{"compound": "B20 RuGe", "space_group": "P213", "system": "Al at the Ge position (AlGe), in the growth that favours it most", "method": "r2SCAN with HSE06 band edges", "defect formation energy at mid-gap [eV]": 0.17}
{"compound": "KLi2SbSe2S2", "space_group": "Fmm2", "method": "PET-OMat-S (machine-learned potential)", "vt (polycrystal) [km/s]": 1.852, "θD from elastic constants [K]": 205.8}
{"compound": "Y3Ru2Cu", "space_group": "P4/mmm", "method": "r2SCAN meta-GGA", "ħω_p (intraband, unscreened) [eV]": 4.61, "unscreened plasma energy (minimum over polarisation directions) [eV]": 4.16, "first (lowest) plasmon energy [eV]": 11.67, "Q_LSP (−ε′/ε″) at 633 nm": 0.05, "absorptance averaged over the solar spectrum in the opaque limit [%]": 40, "daylight transmission at 10 nm thickness [%]": 28}
{"compound": "Mg2Pd4SnSb", "space_group": "R-3m", "method": "r2SCAN meta-GGA", "elastic stiffness C11 [GPa]": 186, "elastic stiffness C12 [GPa]": 94.5, "elastic stiffness C13 [GPa]": 79.0, "elastic stiffness C33 [GPa]": 196, "elastic stiffness C44 [GPa]": 30.6, "elastic stiffness C14 [GPa]": -21.5}
{"compound": "delafossite CuRhO2", "system": "temperature: 100", "method": "r2SCAN meta-GGA", "largest eigenvalue of κ_lat (r2SCAN, phonon BTE, T = 100 K) [W/m·K]": 403.80, "isotropic average of the lattice thermal conductivity tensor at 100 K without isotopic disorder (phonon Boltzmann equation, r2SCAN meta-GGA) [W/m·K]": 466.16, "r2SCAN BTE 4ph share of heat-carrying phonon scattering at T = 100 K [%]": 11.3, "phonon mean free path at 50% cumulative lattice thermal conductivity at 100 K (BTE, r2SCAN) [nm]": 1848.9, "phononic thermal conductivity κph parallel to the crystallographic a axis at 100 K from the BTE at the r2SCAN level [W/m·K]": 403.80, "lattice thermal conductivity along the b axis at 100 K (BTE, r2SCAN) [W/m·K]": 403.80}
{"compound": "CaMg5", "space_group": "P6/mmm", "method": "r2SCAN meta-GGA", "average net Bader charge per Ca atom [e]": 1.32, "average net Bader charge per Mg atom [e]": 0.58}
{"compound": "BaIrSn5", "space_group": "P4/mmm", "method": "r2SCAN meta-GGA", "interband ε2 averaged over 800–2500 nm": 45}
{"compound": "CsTbS2", "space_group": "P63/mmc", "method": "r2SCAN+rVV10", "electron effective mass in the ab plane [m_0]": 0.47, "electron effective mass along [001] [m_0]": 0.56}
{"compound": "BaPdSi2", "space_group": "Pmmn", "method": "r2SCAN meta-GGA", "enthalpy of formation [eV atom⁻¹]": -0.63}
{"compound": "ScRh2Si2", "space_group": "I4/mmm", "method": "r2SCAN meta-GGA", "bulk resistivity times mean free path along the axis where the product is largest [×10⁻¹⁶ Ω m²]": 19.0}
{"compound": "CdZn5S4Te2", "space_group": "R3", "method": "PET-OMat-S (machine-learned potential)", "volume [Å³ per atom]": 24.1}
{"compound": "InS", "space_group": "Pnnm", "method": "AMSET (on r2SCAN's bands)", "electron drift mobility in the photodiode [cm2/V·s]": 45.2, "hole mobility in the photodiode [cm2/V·s]": 30.4}
{"compound": "CsSnS3", "space_group": "P-1", "method": "r2SCAN+rVV10", "high-frequency edge of the phonon DOS [cm⁻¹]": 470, "average phonon frequency [cm⁻¹]": 175, "equivalent Debye temperature for the first phonon frequency moment [K]": 336, "width of the widest forbidden frequency range between phonon bands [cm⁻¹]": 102, "vibrational energy at 0 K [meV per atom]": 32.6, "cv at 298 K [J/g·K]": 0.330}
{"compound": "Mn5Pt", "space_group": "Cmmm", "system": "+3.38% shear strain between [001] and [100]", "method": "LDA (VWN)", "net spin moment [μ_B/atom]": 0.00}
{"compound": "C4H8N4O2", "space_group": "P-1", "method": "HSE06 hybrid DFT", "calculated Eg [eV]": 4.90}
{"compound": "SrAuAs", "space_group": "P-6m2", "system": "+0.8% biaxial strain in the (0001) plane", "method": "r2SCAN meta-GGA", "remark": "doubtful: the average over energy may be far from the value at the Fermi level itself, and can even change the other way", "DOS within ~0.2 eV of EF [states/eV per atom]": 0.036}
{"compound": "La2Ta2O7F2", "space_group": "C2/m", "system": "at 300 K", "method": "r2SCAN meta-GGA", "50% quantile of the κL-weighted phonon frequency distribution for a 100 nm grain size [cm⁻¹]": 78, "90% quantile of the κL-weighted phonon frequency distribution for a 100 nm grain size [cm⁻¹]": 308}
{"compound": "Cs2PtC2", "space_group": "P-3m1", "system": "self-trapped electron", "method": "r2SCAN meta-GGA", "remark": "no self-trapped carrier was found", "energy gain upon self-trapping [eV]": 0.00}
{"compound": "Pm-3m Ca3SnO(110) on F-43m AlAs(110)", "method": "r2SCAN+rVV10 with HSE06 band edges", "ΔEv (Ca3SnO relative to AlAs) [eV]": 1.74, "ΔEc (Ca3SnO relative to AlAs) [eV]": 0.00533}
{"compound": "KAg2CuTe2", "space_group": "C2/m", "method": "r2SCAN+rVV10", "Bader volume averaged over K sites [Å³]": 22.2, "Bader volume averaged over Ag sites [Å³]": 19.7, "Bader volume averaged over Cu sites [Å³]": 14.3, "Bader volume averaged over Te sites [Å³]": 38.6}
{"compound": "wurtsalt ZnZrN2", "method": "r2SCAN meta-GGA", "density ρ [g/cm^3]": 6.24, "formation energy with respect to competing phases [meV per atom]": -57, "cohesive energy [eV atom⁻¹]": 5.31}
{"compound": "Cs2CaI3Br", "space_group": "Immm", "method": "r2SCAN+rVV10 shifted to the HSE06 gap", "optical absorption edge at 1 μm⁻¹ (direct transitions only) [eV]": 5.30, "calculated onset energy in excess of the band gap Eg [eV]": 0.22, "optical absorption edge at 10 μm⁻¹ (direct transitions only) [eV]": 5.54, "direct absorption coefficient at 589 nm [per μm]": 0.00, "ideal solar cell efficiency η (thickness L = 0.5 μm, direct absorption) [%]": 0.0}
{"compound": "PtNiB2", "space_group": "Pmn21", "method": "r2SCAN+rVV10", "DOS within ~0.2 eV of EF [states/eV per atom]": 0.344}
{"compound": "MoRu2Ni", "space_group": "P4/mmm", "method": "WC", "calculated Eg [eV]": 0.00}